Simulation summary

OFR2 gives AgTcF<sub>6</sub> (R-3) a D(E) averaged from about 0.2 eV below to about 0.2 eV above E<sub>F</sub> of 1.752 states/eV per atom.

LDA predicts that AlCo<sub>3</sub>Mn<sub>2</sub> (Cmmm) has a D(E) averaged from about 0.2 eV below to about 0.2 eV above E<sub>F</sub> of 0.480 states/eV per atom, a spin polarization near E<sub>F</sub> of 87.19 % and a maximum site-projected spin moment of 2.576 Bohr magnetons.